Simulation summary

Task: estimate the DFT-r2SCAN result for the lithium manganese chromium oxide Li₂MnCr₃O₈ (P6₃mc) (remark: another spin order may be lower).
Answer: net moment 11.00 μB/formula unit

Task: estimate the DFT-HSE06 result for the barium gallium nitride BaGaN (P4/nmm).
Answer: net moment 0.00 μB/formula unit

Q: What does DFT-r2SCAN give for Ag2 S2 Se1 Sn1 (Cmc2₁)?
A: The net moment is 0.00 μB/formula unit.

Task: estimate the DFT-HSE06 result for the niobium tungsten vanadium oxide Nb₂WVO₈ (C2/m) (remark: not the ground state).
Answer: net moment 3.49 μB/formula unit

Task: estimate the r²SCAN+rVV10 result for As2 In6 S1 Se5 (Pm).
Answer: net moment 0.00 μB/formula unit

Task: estimate the DFT-r2SCAN result for Ti13Ir8Sn3O3 (R-3m).
Answer: net moment 0.00 μB/formula unit

Q: What does DFT-r2SCAN give for LiB3 (I-4m2)?
A: The net moment is 0.00 μB/formula unit.

Task: estimate the DFT-r2SCAN result for LaBeSi2 (P-3m1).
Answer: net moment 0.00 μB/formula unit

Task: estimate the r²SCAN+rVV10 result for O3 Sb2 (Iba2).
Answer: net moment 0.00 μB/formula unit

Q: What does TPSS give for intermetallic FeCu (P4/mmm)?
A: The net moment is 2.76 μB/formula unit.

Task: estimate the r²SCAN+rVV10 result for LaZnNS (P63mc).
Answer: net moment 0.00 μB/formula unit

Task: estimate the DFT-PBE result for YFe4B4 (P42/n) (remark: other calculations of this phase find no net moment).
Answer: net moment 0.77 μB/formula unit

Q: What does DFT-r2SCAN give for the tungsten copper silicide WCuSi (Pbcm)?
A: The net moment is 0.00 μB/formula unit.

Q: What does DFT-PBEsol give for the tungsten nickel tin telluride WNi₁₂Sn₂Te₂ (I4mm)?
A: The net moment is 0.00 μB/formula unit.

Task: estimate the HSE06+D3(BJ) result for Cl2 O2 Os1 (I4/mmm) (remark: another spin order may be lower).
Answer: net moment 0.77 μB/formula unit

Task: estimate the MS-B86bl result for RbCo3O6 (C2/m) (remark: other calculations of this phase find no net moment).
Answer: net moment 2.0 μB/formula unit

Task: estimate the r²SCAN+U result for Sr3CrTa2O9 (P-3m1).
Answer: net moment 2.00 μB/formula unit

Q: What does r²SCAN+rVV10 give for Na6ZnO4 (P63mc)?
A: The net moment is 0.00 μB/formula unit.

Task: estimate the DFT-r2SCAN result for Al1 C3 Ge3 N1 (Pm).
Answer: net moment 0.00 μB/formula unit

Task: estimate the DFT-r2SCAN result for Fe3Co3Ir2 (Amm2).
Answer: net moment 16.53 μB/formula unit

Task: estimate the DFT (LDA) result for Mo3Sb7 (Im-3m).
Answer: net moment 0.00 μB/formula unit

Task: estimate the DFT-PBEsol result for intermetallic EuCu₂Al₃ (P6/mmm) (remark: other calculations of this phase find no net moment).
Answer: net moment 6.77 μB/formula unit

Q: What does DFT-r2SCAN give for intermetallic Li₃RhIn₂ (P6̄2m)?
A: The net moment is 0.00 μB/formula unit.

Q: What does r²SCAN+rVV10 give for the cesium copper magnesium telluride CsCuMgTe₂ (Cccm)?
A: The net moment is 0.00 μB/formula unit.

Task: estimate the DFT-r2SCAN result for N13 O17 Ti18 (Amm2).
Answer: net moment 0.00 μB/formula unit

Q: What does DFT-r2SCAN give for intermetallic KAu₄Sn₂ (I4̄c2)?
A: The net moment is 0.00 μB/formula unit.

Task: estimate the DFT-HSE06 result for the samarium silver oxide SmAgO₂ (R3̄m) (remark: 4f moments left out).
Answer: net moment 0.00 μB/formula unit

Task: estimate the DFT-r2SCAN result for the lithium copper manganese sulfide LiCuMnS₂ (Pccm).
Answer: net moment 0.00 μB/formula unit

Q: What does r²SCAN+U give for the potassium cobalt bromide K₂CoBr₄ (P2₁/m)?
A: The net moment is 0.00 μB/formula unit.

Task: estimate the DFT-r2SCAN result for the zinc vanadium oxide Zn₃V₂O₈ (Cmce).
Answer: net moment 0.00 μB/formula unit

Q: What does vdW-DF3-opt2 give for tiemannite (HgSe)?
A: The net moment is 0.00 μB/formula unit.

Q: What does DFT-r2SCAN give for the yttrium zinc nitride Y₄ZnN₃ (P6₃/mmc) (remark: the magnetic order is undecided)?
A: The net moment is 0.66 μB/formula unit.